Calculated properties

Compound  Symmetry  System  Theory  Result
CuKC2  P4_2/mmc  -  MS-PBEl  onset of the high-absorption region (α ≥ 10/μm) 2.471 eV; optical reflectance for 589 nm light 16.16 %; refractive index n (λ = 589 nm) 2.345; absorption index k at 589 nm 0.004; refractive index n (λ = 193 nm) 1.447; absorption index k at 193 nm 0.445
RbNbCl6  R-3  (11-20) surface, 4.7 Å film  MS0  CBM depth below vacuum 4.94 eV